Computed values

AlGaHgGeAs4 (Pc) | DFT (r2SCAN) | unit cell volume 383.7 Å³ | number of formula units Z 2 | volume per atom 23.98 Å³
Ca2Pb2AsP (P4mm) | mBEEF | unit cell volume 170.0 Å³ | number of formula units Z 1
AlInPAs (P3m1) | SCAN+rVV10 | unit cell volume 95.80 Å³ | number of formula units Z 1
Sr2SeI2 (C2/m) | r2SCAN+D3(BJ) | unit cell volume (10 atoms) 388.6 Å³ | volume per atom 38.86 Å³
vacancy-ordered double perovskite Cs2GeCl6 (Fm-3m) | DFT (PBEsol) | unit cell volume 1063 Å³ | number of atoms in the cell 36
Al5Cu2Ni3 (P4/mmm) | PET-OMat-S (machine-learned potential) | unit cell volume (10 atoms) 124.6 Å³ | volume per atom 12.46 Å³
SnSrSe3 (P6_3mc) | DFT (PBE) | unit cell volume 299.7 Å³ | number of atoms in the cell 10
AlK2F6 (P-3m1) | hybrid DFT (HSE06) | unit cell volume 129.8 Å³ | number of formula units Z 1
GeRuSiO6 (P21) | DFT (r2SCAN) | unit cell volume 788.4 Å³ | number of formula units Z 8 | volume per atom 10.95 Å³
Sc6S2Se2Te5 (C2/m) | r2SCAN+D3(BJ) | unit cell volume (30 atoms) 812.9 Å³
hcp Ge (P63/mmc) | PBE+rVV10L | unit cell volume 38.33 Å³ | number of atoms in the cell 2 | volume per atom 19.17 Å³
AlZnScO4 (R3m) | DFT (PBEsol) | unit cell volume (hexagonal axes, 21 atoms) 238.1 Å³ | volume per atom 11.34 Å³
AgCaSb (F-43m) | PET-OMat-S (machine-learned potential) | unit cell volume (12 atoms) 320.7 Å³ | volume per atom 26.73 Å³
CdPbO2 (C2/m) | rev-vdW-DF2 | unit cell volume 258.7 Å³ | number of atoms in the cell 16 | volume per atom 16.17 Å³
potassium tetrafluorozincate (I-42m) | r2SCAN+U | unit cell volume 331.1 Å³ | number of atoms in the cell 14
GeSc2Te4 (R-3m) | PET-MAD-S 1.6 (machine-learned potential) | unit cell volume (hexagonal axes, 21 atoms) 682.7 Å³
Al2IrRh (P4/mmm) | DFT (r2SCAN) | unit cell volume (4 atoms) 53.24 Å³
ZnTiZrN (P2/m) | HISS | unit cell volume (8 atoms) 116.4 Å³
AsFBr2 (Cm) | HSE06+D3(BJ) (remark: doubtful: it relaxed to a cell whose proportions differ from the given one's by over 8%) | unit cell volume (Z = 2) 224.7 Å³
Zr2SeTe3 (Pm) | DFT (LDA) | unit cell volume (12 atoms) 329.4 Å³
GaAlNa2Si4O12 (C2) | DFT (PBE) | unit cell volume (40 atoms) 427.0 Å³ | volume per atom 10.67 Å³
Ta5TmLi (P4mm) | DFT (r2SCAN) | unit cell volume 1400 Å³ | number of formula units Z 10
AlB3P3As (Pm) | PET-OMAD-S (machine-learned potential) | unit cell volume (8 atoms) 112.8 Å³ | volume per atom 14.10 Å³
silver (Im-3m) | PET-MAD-S 1.6 (machine-learned potential) | unit cell volume (2 atoms) 35.10 Å³